DFT results

Calculations on a Te-on-As antisite in As2TeSe2 (C2/m) (crystallographic site 4i, (x, y, z) = (0.12, 0, 0.43)) with DD-RSH-CAM (remark: The perfect crystal gains by a distortion that a defect or a carrier set off in another calculation, so it is probably unstable at 0 K, and these numbers are for the undistorted form) yield a transition level below conduction band (+1/-1) of 0.23 eV.